Simulation summary

When tetragonal ZnCdHg₂O₄ (space group I4̄2m) is calculated with DFT-HSE06, the volume of the conventional unit cell (16 atoms) is 250.9 Å³.
We ran DFT (LDA) on zinc-blende BeSe and found that its cell volume V (8 atoms) is 131.2 Å³.
We ran GFN1-xTB (tight binding) on 14H-SiC (space group P3m1) and found that its cell volume V is 316.0 Å³ and its number of atoms in the cell is 28.
We ran TM on trigonal Pd₂TeSe₆ (space group P3̄1m) and found that its volume of the conventional unit cell is 192.3 Å³ and its number of formula units Z is 1.
We ran rVV10 on monoclinic C₁₈H₁₉Cl₂FeN₆O₃S₂ (space group Cc) and found that its unit cell volume is 2220 Å³ and its number of formula units Z is 4.
When rhombohedral Pd₃Pt (space group R3̄m) is calculated with DFT-HSE06, the unit cell volume (hexagonal axes) is 179.1 Å³ and the number of formula units Z is 3.
When tetragonal PtRh₂W₃ (space group P4/mmm) is calculated with DFT-HSE06, the conventional cell volume (Z = 1) is 88.11 Å³.
We ran DFT-r2SCAN on rhombohedral GaAgS₂ (space group R3̄m) and found that its volume of the conventional unit cell (hexagonal axes, Z = 3) is 244.7 Å³.
When SrV2O2F8 (space group C2/m) is calculated with r2SCAN+rVV10, the volume of the unit cell is 369.2 Å³ and the number of formula units Z is 2.
We ran EAM (force field) on L12 Au₃Pd (space group Pm3̄m) and found that its unit cell volume is 65.57 Å³ and its number of atoms in the cell is 4.
When GaP (space group R-3m) is calculated with DFT-r2SCAN, the unit cell volume (hexagonal axes) is 244.3 Å³ and the number of atoms in the cell is 12.
When Na2AgNiF6 (space group P21/c) is calculated with r2SCAN+U, the unit cell volume is 250.6 Å³ and the number of formula units Z is 2.